Simulation summary

## Cl2F2KSc (001) (P4/mmm)
r2SCAN meta-GGA results
surface formation energy: 0.2 J/m²

## double perovskite Ba2NaO6Re
r²SCAN+rVV10 results
net magnetic moment μ: 0.0 Bohr magnetons per atom

## A-site-ordered spinel Cr4FeLiO8
r²SCAN+U results
remark: the magnetic order is undecided
largest atom-resolved magnetic moment: 3.80 μB
volume magnetization μ_0M: 0.08 T
energy advantage of parallel spin alignment over the best alternative arrangement: -90 meV per magnetic atom
lab value: Li0.5Fe0.5Cr2O4 (alloy, spinel, F-43m): saturation moment per atom 0.0143 μB (0 K)

## CSi3 (R3m)
PET-OMAD-S (machine-learned potential) results
cell volume per atom: 15 A^3/atom